Simulation summary

| formula | space group | theory | result |
|---|---|---|---|
| MoCa2O4 | Pbca, no. 61 | r2SCAN+U | ΔE_hull 22 meV/atom; volumetric mass density 4.31 g/cm3 |
| AuYTe2 | P-421m, no. 113 | r2SCAN+rVV10 shifted to the HSE06 gap | ordinary refractive index at 589 nm 4.32; index of refraction for c-polarized light (589 nm) 4.20 |